* HfSiO4 in I41/amd: r2SCAN specific heat (300 K) 0.370 kJ/(kg K)
* InGaN2 in Pmc21: r2SCAN specific heat (300 K) 0.352 kJ/(kg K)